Computed values

Formula & Space group & Method & ε$_2$^inter(3 eV) & ε$_2$^inter(5 eV) \\
\hline
Ti2VAuN & P4/mmm & r²SCAN & 13 & 7.8 \\